First-principles data

Crystal; Symmetry; Theory; Computed electronic band gap [eV]
MnAu3; Pmmn; r2SCAN; 0.00
orthorhombic RbNaGeO₃; Pna2₁, orthorhombic; r2SCAN; 3.95
cubic SrCaRuH₆; F4̄3m, cubic; HSE06; 3.80
monoclinic BaTaSe₃; P2₁/c, monoclinic; r2SCAN+rVV10; 0.83